G-phase Hf₆Co₇Al₁₆ by DFT-r2SCAN → electrons per atom (filled shells, Hf 5d) 3.2, band centre from the Fermi level (filled shells, Hf 5d) -2.18 eV, electrons per atom (filled shells, Co 3d) 8.0, band centre from the Fermi level (filled shells, Co 3d) -1.94 eV, electrons per atom (filled shells, Al 3p) 2.3, band centre from the Fermi level (filled shells, Al 3p) -3.83 eV
Na₂ZnTiO₄ (No. 82) by DFT-r2SCAN → electrons per atom (filled shells, Zn 3d) 10, band centre from the valence band top (filled shells, Zn 3d) -3.95 eV, electrons per atom (filled shells, Ti 3d) 2.1, band centre from the valence band top (filled shells, Ti 3d) -2.16 eV, electrons per atom (filled shells, O 2p) 5.1, band centre from the valence band top (filled shells, O 2p) -1.63 eV
Pt2AuBi4 (Fd-3m) by r2SCAN+rVV10 → electrons per atom (filled shells, Pt 5d) 9.0, band centre from the Fermi level (filled shells, Pt 5d) -3.44 eV, electrons per atom (filled shells, Au 5d) 9.7, band centre from the Fermi level (filled shells, Au 5d) -4.48 eV, electrons per atom (filled shells, Bi 6s) 1.9, band centre from the Fermi level (filled shells, Bi 6s) -10.90 eV
Zn₈Ga (No. 139) by DFT-r2SCAN → electrons per atom (filled shells, Zn 3d) 10, band centre from the Fermi level (filled shells, Zn 3d) -7.89 eV, electrons per atom (filled shells, Ga 4s) 1.7, band centre from the Fermi level (filled shells, Ga 4s) -6.64 eV, electrons per atom (filled shells, Ga 4p) 3.4, band centre from the Fermi level (filled shells, Ga 4p) -4.12 eV
LaScTaIr₂ (No. 119) by DFT-r2SCAN → electrons per atom (filled shells, La 5d) 2.1, band centre from the Fermi level (filled shells, La 5d) -2.31 eV, electrons per atom (filled shells, La 4f) 0.2, band centre from the Fermi level (filled shells, La 4f) -1.96 eV, electrons per atom (filled shells, Sc 3d) 1.9, band centre from the Fermi level (filled shells, Sc 3d) -2.33 eV
ZrNi5B2 (Immm) by DFT-r2SCAN → electrons per atom (filled shells, Zr 4d) 3.0, band centre from the Fermi level (filled shells, Zr 4d) -2.96 eV, electrons per atom (filled shells, Ni 3d) 8.8, band centre from the Fermi level (filled shells, Ni 3d) -2.42 eV, electrons per atom (filled shells, B 2p) 2.8, band centre from the Fermi level (filled shells, B 2p) -4.36 eV
La₂ScIr₄As₃ (No. 115) by DFT-r2SCAN → electrons per atom (filled shells, Ir 5d) 8.0, band centre from the Fermi level (filled shells, Ir 5d) -3.13 eV, electrons per atom (filled shells, As 4s) 1.5, band centre from the Fermi level (filled shells, As 4s) -12.38 eV, electrons per atom (filled shells, As 4p) 3.5, band centre from the Fermi level (filled shells, As 4p) -4.86 eV
C₉H₅Cl₃N₂O (No. 14) by r2SCAN+rVV10 → electrons per atom (filled shells, C 2p) 2.6, band centre from the valence band top (filled shells, C 2p) -4.85 eV, electrons per atom (filled shells, H 1s) 0.7, band centre from the valence band top (filled shells, H 1s) -5.47 eV, electrons per atom (filled shells, O 2p) 4.1, band centre from the valence band top (filled shells, O 2p) -5.63 eV
LaPtAs (No. 194) by DFT-r2SCAN → electrons per atom (filled shells, La 5d) 2.0, band centre from the Fermi level (filled shells, La 5d) -3.31 eV, electrons per atom (filled shells, La 4f) 0.2, band centre from the Fermi level (filled shells, La 4f) -2.28 eV, electrons per atom (filled shells, Pt 5d) 9.0, band centre from the Fermi level (filled shells, Pt 5d) -3.69 eV
Co(NH₃)₂Cl₂ (No. 12) by r2SCAN+U+rVV10 → electrons per atom (filled shells, Cl 3p) 5.7, band centre from the valence band top (filled shells, Cl 3p) -1.97 eV
Ni7Rh2Cu (P-1) by DFT-r2SCAN → electrons per atom (filled shells, Ni 3d) 8.8, band centre from the Fermi level (filled shells, Ni 3d) -2.25 eV, electrons per atom (filled shells, Rh 4d) 8.4, band centre from the Fermi level (filled shells, Rh 4d) -3.19 eV, electrons per atom (filled shells, Cu 3d) 9.7, band centre from the Fermi level (filled shells, Cu 3d) -3.08 eV
PdPtGe4 (Pnc2) by DFT-r2SCAN → electrons per atom (filled shells, Pd 4d) 9.2, band centre from the Fermi level (filled shells, Pd 4d) -4.04 eV, electrons per atom (filled shells, Pt 5d) 8.9, band centre from the Fermi level (filled shells, Pt 5d) -4.19 eV, electrons per atom (filled shells, Ge 4s) 1.5, band centre from the Fermi level (filled shells, Ge 4s) -8.41 eV
La₄CoAg₃ (No. 123) by DFT-r2SCAN → electrons per atom (filled shells, La 5d) 2.3, band centre from the Fermi level (filled shells, La 5d) -1.70 eV, electrons per atom (filled shells, La 4f) 0.2, band centre from the Fermi level (filled shells, La 4f) -1.40 eV, electrons per atom (filled shells, Co 3d) 7.7, band centre from the Fermi level (filled shells, Co 3d) -1.99 eV
Cs₃Ag₂PdBr₉ (No. 164) by r2SCAN+rVV10 → electrons per atom (filled shells, Cs 5p) 6.0, band centre from the Fermi level (filled shells, Cs 5p) -7.11 eV, electrons per atom (filled shells, Ag 4d) 9.7, band centre from the Fermi level (filled shells, Ag 4d) -3.46 eV, electrons per atom (filled shells, Pd 4d) 8.7, band centre from the Fermi level (filled shells, Pd 4d) -3.06 eV
ZrCo₂Zn (No. 123) by DFT-r2SCAN → electrons per atom (filled shells, Zr 4d) 3.5, band centre from the Fermi level (filled shells, Zr 4d) -2.68 eV, electrons per atom (filled shells, Co 3d) 7.9, band centre from the Fermi level (filled shells, Co 3d) -2.07 eV, electrons per atom (filled shells, Zn 3d) 9.9, band centre from the Fermi level (filled shells, Zn 3d) -7.21 eV
C₅H₈N₄OS (No. 14) by r2SCAN+rVV10 → electrons per atom (filled shells, C 2p) 2.5, band centre from the valence band top (filled shells, C 2p) -5.87 eV, electrons per atom (filled shells, H 1s) 0.5, band centre from the valence band top (filled shells, H 1s) -7.31 eV, electrons per atom (filled shells, O 2p) 4.7, band centre from the valence band top (filled shells, O 2p) -4.10 eV
PdCrTaO₆ (No. 102) by r2SCAN+U → electrons per atom (filled shells, Pd 4d) 7.8, band centre from the valence band top (filled shells, Pd 4d) -4.26 eV, electrons per atom (filled shells, Cr 3d) 4.0, band centre from the valence band top (filled shells, Cr 3d) -2.41 eV, electrons per atom (filled shells, Ta 5d) 2.3, band centre from the valence band top (filled shells, Ta 5d) -4.76 eV
Na₂ZrGeO₅ (No. 14) by DFT-r2SCAN → electrons per atom (filled shells, O 2p) 5.1, band centre from the valence band top (filled shells, O 2p) -2.06 eV
K₂PdBr₄Cl₂ (No. 12) by r2SCAN+rVV10 → electrons per atom (filled shells, K 3p) 6.0, band centre from the valence band top (filled shells, K 3p) -12.05 eV, electrons per atom (filled shells, Pd 4d) 8.4, band centre from the valence band top (filled shells, Pd 4d) -3.65 eV, electrons per atom (filled shells, Br 4p) 5.4, band centre from the valence band top (filled shells, Br 4p) -1.59 eV
K₂NaZnB₅O₁₀ (No. 15) by DFT-r2SCAN → electrons per atom (filled shells, K 3p) 6.0, band centre from the valence band top (filled shells, K 3p) -11.40 eV, electrons per atom (filled shells, Zn 3d) 9.9, band centre from the valence band top (filled shells, Zn 3d) -3.55 eV, electrons per atom (filled shells, B 2p) 1.1, band centre from the valence band top (filled shells, B 2p) -4.86 eV
W₂Al₃Ge (No. 1) by DFT-r2SCAN → electrons per atom (filled shells, Ge 4p) 2.8, band centre from the Fermi level (filled shells, Ge 4p) -4.20 eV
Rb₂MgP₂Se₆ (No. 14) by r2SCAN+rVV10 → electrons per atom (filled shells, Rb 4p) 6.0, band centre from the valence band top (filled shells, Rb 4p) -10.58 eV, electrons per atom (filled shells, P 3p) 3.0, electrons per atom (filled shells, Se 4p) 4.7, band centre from the valence band top (filled shells, Se 4p) -2.06 eV
Na₄PbCe₃S₈ (No. 166) by DFT-r2SCAN → electrons per atom (filled shells, S 3p) 4.8, band centre from the Fermi level (filled shells, S 3p) -2.47 eV
Sc₃MnGa₃Ge₂ (No. 189) by DFT-r2SCAN → electrons per atom (filled shells, Ga 4p) 2.4, band centre from the Fermi level (filled shells, Ga 4p) -3.77 eV, electrons per atom (filled shells, Ge 4s) 1.3, band centre from the Fermi level (filled shells, Ge 4s) -9.26 eV, electrons per atom (filled shells, Ge 4p) 3.1, band centre from the Fermi level (filled shells, Ge 4p) -3.37 eV
Fe2Ni9Ag (P4/mmm) by DFT-r2SCAN → electrons per atom (filled shells, Fe 3d) 6.6, band centre from the Fermi level (filled shells, Fe 3d) -3.64 eV, electrons per atom (filled shells, Ni 3d) 8.8, band centre from the Fermi level (filled shells, Ni 3d) -2.22 eV, electrons per atom (filled shells, Ag 4d) 9.8, band centre from the Fermi level (filled shells, Ag 4d) -5.48 eV
Y₃Ni₃In (No. 63) by DFT-r2SCAN → electrons per atom (filled shells, In 5p) 2.6, band centre from the Fermi level (filled shells, In 5p) -2.46 eV
Pb₂CoWO₆ (lead cobalt tungstate) (No. 12) by r2SCAN+U → electrons per atom (filled shells, W 5d) 3.0, band centre from the valence band top (filled shells, W 5d) -4.81 eV, electrons per atom (filled shells, O 2p) 5.0, band centre from the valence band top (filled shells, O 2p) -2.96 eV
Y₆PTe₃Se₂ (No. 12) by r2SCAN+rVV10 → electrons per atom (filled shells, Y 4d) 2.2, electrons per atom (filled shells, P 3p) 3.8, band centre from the Fermi level (filled shells, P 3p) -3.71 eV, electrons per atom (filled shells, Te 5s) 1.6, band centre from the Fermi level (filled shells, Te 5s) -12.56 eV, electrons per atom (filled shells, Te 5p) 4.6
sibirskite (CaBO₂(OH)) by DFT-r2SCAN → electrons per atom (filled shells, H 1s) 0.4, band centre from the valence band top (filled shells, H 1s) -6.51 eV, electrons per atom (filled shells, B 2p) 1.1, band centre from the valence band top (filled shells, B 2p) -3.93 eV, electrons per atom (filled shells, O 2p) 5.1, band centre from the valence band top (filled shells, O 2p) -2.46 eV
La3Pt4Sn4 (Immm) by DFT-r2SCAN → electrons per atom (filled shells, La 5d) 2.2, band centre from the Fermi level (filled shells, La 5d) -2.77 eV, electrons per atom (filled shells, La 4f) 0.2, band centre from the Fermi level (filled shells, La 4f) -2.18 eV, electrons per atom (filled shells, Pt 5d) 9.0, band centre from the Fermi level (filled shells, Pt 5d) -3.65 eV
Mg₃AuGa₃ (No. 12) by DFT-r2SCAN → electrons per atom (filled shells, Au 5d) 9.6, band centre from the Fermi level (filled shells, Au 5d) -5.62 eV, electrons per atom (filled shells, Ga 4s) 1.4, band centre from the Fermi level (filled shells, Ga 4s) -6.49 eV, electrons per atom (filled shells, Ga 4p) 2.9, band centre from the Fermi level (filled shells, Ga 4p) -3.13 eV
BaPt₂In₂ (No. 15) by DFT-r2SCAN → electrons per atom (filled shells, In 5p) 2.1, band centre from the Fermi level (filled shells, In 5p) -3.03 eV